Calculated properties

We ran DFT-r2SCAN on a trigonal BaCa$_2$MgSi$_2$O$_8$(01$\bar{1}$1) slab in P$\bar{3}$ (outermost layer half a plane of BaCa$_2$, subsurface O) and found that its filled surface states above valence top is 0.25 eV and its tensile surface stress averaged over directions is 0.5 N/m.

We ran DFT-r2SCAN on a trigonal Ca$_5$Nb$_4$O$_{15}$(0001) slab in P$\bar{3}$m1 (outermost layer Ca, subsurface 3 O) and found that its filled surface states above valence top is 0.27 eV and its tensile surface stress averaged over directions is -0.5 N/m.

When the (110) facet of orthorhombic CsN$_3$O$_4$ (caesium dinitramide) in Pca2$_1$ (outermost layer Cs, subsurface O and Cs) is calculated with DFT-r2SCAN, the filled surface states above valence top is 0.40 eV, the empty surface states below conduction bottom is 0.24 eV and the tensile surface stress averaged over directions is 0.0 N/m.

When the (101) surface of CsNaMoO4·2H2O in P212121 (ending in O over Cs) is calculated with DFT-r2SCAN, the filled surface states above valence top is 0.17 eV and the tensile surface stress averaged over directions is 0.2 N/m.

We ran DFT-r2SCAN on a monoclinic Ga$_2$Si$_2$O$_7$(010) slab in P2$_1$/c (outermost layer 2 O, subsurface Ga) and found that its filled surface states above valence top is 0.25 eV, its empty surface states below conduction bottom is 0.77 eV and its tensile surface stress averaged over directions is 6.6 N/m.

We ran r²SCAN+rVV10 on the (100) surface of Rb3BiSe3 in P213 (ending in Se over Rb) and found that its filled surface states above valence top is 0.19 eV and its tensile surface stress averaged over directions is 0.2 N/m.

When a pyrite-type magnesium ditelluride(110) slab in Pa$\bar{3}$ (outermost layer Te, subsurface Mg$_2$Te$_2$) is calculated with r²SCAN+rVV10, the filled surface states above valence top is 0.19 eV and the tensile surface stress averaged over directions is 0.5 N/m.

When CsTmSiS4(011) surface in P212121, #19 (terminated by S (out of 3 S) over a half layer of Tm, S, Si, 2 S (out of 3 S) and Cs) is calculated with r²SCAN+rVV10 (remark: 4f levels left out), the filled surface states above valence top is 0.28 eV and the tensile surface stress averaged over directions is 0.1 N/m.

When the (010) facet of monoclinic Sr$_3$WO$_6$ (tristrontium tungstate) in P2$_1$/c (outermost layer O, subsurface O and SrO) is calculated with DFT-r2SCAN, the filled surface states above valence top is 0.99 eV and the tensile surface stress averaged over directions is 0.4 N/m.

When a monoclinic LaGaTiO$_5$(110) slab in C2/c (outermost layer O, subsurface LaGaO) is calculated with DFT-r2SCAN, the filled surface states above valence top is 0.26 eV and the tensile surface stress averaged over directions is -0.1 N/m.

When an orthorhombic LiSiB$_6$(001) slab in Cmce (outermost layer LiB$_2$, subsurface B) is calculated with DFT-r2SCAN, the filled surface states above valence top is 0.79 eV, the empty surface states below conduction bottom is 0.42 eV and the tensile surface stress averaged over directions is -2.8 N/m.

When the (001) surface of K2PO3F in Pnma (ending in O (out of OF) over F (out of OF), K, P, 2 O, K, K, 2 O, P, K, OF, OF and K) is calculated with DFT-r2SCAN, the filled surface states above valence top is 0.61 eV, the empty surface states below conduction bottom is 0.23 eV and the tensile surface stress averaged over directions is -0.4 N/m.